DFT results

r²SCAN+U+rVV10 gives tetragonal FeLiKBr4 (I-4) a mean atoms-in-molecules (AIM) charge on K of 0.86 e, a mean atoms-in-molecules (AIM) charge on Li of 0.89 e, a mean atoms-in-molecules (AIM) charge on Fe of 1.21 e and a mean atoms-in-molecules (AIM) charge on Br of -0.74 e.

r²SCAN predicts that orthorhombic BaCuCO3F2 (Pbcm) (at 300 K) has a median MFP of heat-carrying phonons of 15 nm, a median velocity of the phonons responsible for heat conduction of 2.4 km s⁻¹ and a median lifetime of heat-carrying phonons of 4.7 ps.

r²SCAN and r²SCAN+rVV10 predicts that cubic Ga4Sb3As (P-43m) has a high-frequency dielectric constant of 15.0, an ionic dielectric constant of 1.43, a RI of 3.87, a birefringence of 0.000, a normal-incidence reflectivity from ε_∞ of 0.347 and an electronic part of the polarisability (α_el) of 42.3 Å³ per formula unit. In the lab, GaAs0.25Sb0.75 (alloy) shows an electronic permittivity of 12.1 (film, 77 K, spectral thermal emittance).

r²SCAN gives CdMnSn2O6 (R3) (remark: without LO-TO splitting) a highest Γ-point phonon frequency of 614 cm^-1.